First-principles data

Au6In5Bi [R32] was studied in PET-OMAD-S (machine-learned potential), where its unit-cell volume (hexagonal axes, 36 atoms) equals 809.2 Å³.
KNaSO4 [#156] was studied in r2SCAN, where its conventional cell volume (Z = 2) equals 192.1 Å³.